Simulation summary

The Al_Mg defect in chalcopyrite magnesium silicon arsenide was studied in r²SCAN with HSE06 band edges (remark: further charges may be stable), where its (+/0) charge transition level above the VBM equals 1.77 eV and its (+/0) charge transition level below the CBM equals 0.04 eV.
MgRuTeO6 [P42nm] was studied in DFT (r2SCAN), where its Ru NQCC (absolute value) equals 200 MHz, its highest zero-field quadrupole resonance frequency of the Ru nuclei equals 59.9 MHz, its zz component of the Te electric-field-gradient tensor in its principal axis system equals 4.74 ×10²¹ V/m² and its tellurium electric field gradient (EFG) asymmetry parameter equals 0.64.
orthorhombic Cd2OSe [#62] was studied in DFT-PBEsol, where its lowest optical phonon frequency at Γ (imaginary shown as negative) equals 29.51 cm-1.
tetragonal La2Mg2Pd [#139] was studied in HSEsol, where its lowest optical phonon frequency at Γ (imaginary shown as negative) equals 51.70 cm-1.
Within DFT (r2SCAN), tetragonal Ba2Ga3Ge4Pd [#115] is found to have a Pd NQCC (absolute value) of 40.2 MHz and a highest zero-field quadrupole resonance frequency of the Pd nuclei of 12.1 MHz.
open-framework silicon (Si24) ((010)-plane biaxial strain: -1%) was studied in SevenNet-0 (machine-learned potential), where its strain energy Es equals 1.563 meV atom⁻¹ and its mean in-plane stress σ∥ (positive = tensile) equals -1.129 GPa.
Within DFT (r2SCAN), monoclinic La2Zn [#12] is found to have a wavelength of the dip in R(λ) of 660 nm and a reflectance at the dip of 69 %.
monoclinic S5Sr6Te [#12] (keeping the Ba6S5Te lattice) was studied in DFT (r2SCAN), where its lowest optical phonon frequency at Γ (imaginary shown as negative) equals 48.79 cm-1.